DFT results

Ca₂Ni₅O₁₂ (space group P1̄, no. 2); r2SCAN+U; compression modulus 120 GPa
Y₄RuCd (space group F4̄3m, no. 216); r2SCAN; interstitial electron count per f.u. 0.08